Calculated properties

* Zn5Rh6Nb in Cmmm: DFT (r2SCAN) NN Rh–Zn separation 2.59 Å, NN Nb–Rh separation 2.61 Å
* Nb4B3C2 in Cmcm: DFT (r2SCAN) closest B–B contact distance 1.80 Å, NN Nb–C separation 2.12 Å, NN Nb–B separation 2.35 Å
* Sr2MnPt4Si3 in P-4m2: DFT (r2SCAN) NN Pt–Si separation 2.43 Å, NN Mn–Pt separation 2.54 Å, NN Sr–Pt separation 3.27 Å
* Pt2IrMg in Cmmm: DFT (r2SCAN) NN Ir–Pt separation 2.75 Å, NN Mg–Pt separation 2.75 Å
* claudetite II (arsenic(III) oxide) in P21/c: r2SCAN+rVV10 NN As–O separation 1.78 Å
* MgSc4Ge4 in Pnma: DFT (r2SCAN) closest Ge–Ge contact distance 2.50 Å, NN Mg–Ge separation 2.65 Å, NN Sc–Ge separation 2.67 Å
* Mg4PtAg2 in R-3m: DFT (r2SCAN) NN Mg–Ag separation 2.72 Å, NN Mg–Pt separation 2.78 Å
* InCaI2Br in P21/m: r2SCAN+rVV10 NN Ca–Br separation 2.82 Å, NN Ca–I separation 3.10 Å, NN In–Br separation 3.14 Å